Simulation summary

r2SCAN meta-GGA predicts that Y2RhSi2 [P4/mbm, #127] has a ΔEf of -1.0 eV atom⁻¹.
r2SCAN meta-GGA gives RbBi2 [Fd-3m] a ΔEf of -0.3 eV atom⁻¹.
r2SCAN meta-GGA predicts that NbNiRuRh [Pmmm, #47] has a reflectivity (450 nm) of 64 %, a reflectivity (550 nm) of 66 %, a reflectivity (633 nm) of 67 % and a reflectivity (650 nm) of 66 %.
r2SCAN meta-GGA predicts that Pd12PtBi3 [P4/mmm, #123] has a wavelength of the dip in R(λ) of 720 nm and a reflectivity at the dip wavelength of 63 %.
r2SCAN+rVV10 gives C13H24OS2 [P21, #4] a formation energy relative to the convex hull of 85 meV atom⁻¹, an atomisation energy per atom of 4.30 eV atom⁻¹ and a crystal density of 1.32 g/cc.
r2SCAN and r2SCAN+rVV10 gives Ba(NH3)2(BH4)2 [Pnc2, #30] a highest frozen-ion linear electro-optic coefficient of 0.12 pm/V.
r2SCAN meta-GGA predicts that CuZnBeAlTe4 [I-4, #82] has a magnetic moment per atom of 0.0 Bohr magnetons per atom.
r2SCAN+U predicts that KNiCl3 [P63cm] has a bulk modulus B of 21 GPa.
r2SCAN meta-GGA predicts that MgCo6Ge6 [P6/mmm] has a number of electrons in occupied 3d states per Co atom of 8.0, a centre of gravity of the occupied Co 3d states with respect to the Fermi energy of -1.79 eV, a number of electrons in occupied 4s states per Ge atom of 1.5, a centre of gravity of the occupied Ge 4s states with respect to the Fermi energy of -9.29 eV, a number of electrons in occupied 4p states per Ge atom of 3.0 and a centre of gravity of the occupied Ge 4p states with respect to the Fermi energy of -4.25 eV.
HSE06 hybrid DFT predicts that AgTaS3 [P21/m, #11] has a calculated VBM–CBM gap of 0.7 eV.
DFT (PBEsol) gives Co2NiGa [P4/mmm, #123] (keeping the Pt2NiGa lattice) a magnetic moment per atom of 0.8 Bohr magnetons per atom.
r2SCAN meta-GGA gives Ti2NbGe6 [C222, #21] a main component Vzz of the EFG tensor at Ti of 0.79 ×10²¹ V/m², a (Vxx − Vyy)/Vzz at the Ti site of 0.71, an abs(CQ) for Ti of 4.74 MHz, a position of the highest-frequency peak in the titanium NQR spectrum of 0.961 MHz, a main component Vzz of the EFG tensor at Nb of -1.27 ×10²¹ V/m² and a (Vxx − Vyy)/Vzz at the Nb site of 0.11.